Simulation summary

tetragonal Ta₃Ni₇Te₂ [P4̄m2] / DFT-r2SCAN / cell volume V (Z = 1) 196.4 Å³
hexagonal Mg₃Au [P6₃/mmc] / EAM (force field) / conventional cell volume (8 atoms) 181.7 Å³ / volume per atom 22.72 Å³
Ca2Ta2O7 [Fd-3m] / PET-OMat-S (machine-learned potential) / unit cell volume 1168 Å³ / number of atoms in the cell 88
Mn2S3O [Pmn21] / DFT-PBEsol (remark: not the ground state) / volume of the conventional unit cell (12 atoms) 182.9 Å³
tetragonal WMo₃ [P4/mmm] / DFT-r2SCAN / cell volume V 62.80 Å³ / number of formula units Z 1
tetragonal Ti₄FeZn [P4/mmm] / vdW-DF-C09 / cell volume V 88.08 Å³ / number of formula units Z 1 / volume per atom 14.68 Å³
triclinic Bi₂IrSe₅ [P1̄] / r2SCAN+rVV10 / volume of the unit cell 861.8 Å³ / number of atoms in the cell 32
tetragonal BaLaMn₂Sb₄ [I4mm] / DFT-PBE / cell volume 451.9 Å³ / number of atoms in the cell 16
monoclinic C₄H₁₂N₁₄O₂ [P2₁/c] / r2SCAN+rVV10 / volume of the conventional unit cell (64 atoms) 554.9 Å³
hexagonal LaCuGe [P6̄m2] / r2SCAN+SOC / unit cell volume (3 atoms) 66.11 Å³
hexagonal YLiO₂ [P6₃/mmc] / MS-PBEl / volume of the conventional unit cell 121.8 Å³ / number of formula units Z 2 / volume per atom 15.23 Å³
Ag5Cu [Amm2] / PET-MAD-S 1.6 (machine-learned potential) / unit-cell volume (Z = 2) 197.7 Å³ / volume per atom 16.48 Å³